Simulation summary

We ran r2SCAN meta-GGA on La2Pd2Au3 (#12) ((010) in-plane biaxial strain of -0.75%) and found that its lattice constant a is 9.999 Å, its lattice constant b is 4.443 Å, its lattice constant c is 7.224 Å, its density is 11.89 g/cm³, its mean distance to the nearest neighbour is 2.857 Å and its shortest distance from Au to its first shell of neighbours is 2.804 Å.
We ran HSE06+D3 on SiNH6F (#160) and found that its lattice constant a is 4.541 Å, its lattice constant c is 15.43 Å, its density is 1.214 g/cm³ and its mean distance to the nearest neighbour is 1.301 Å.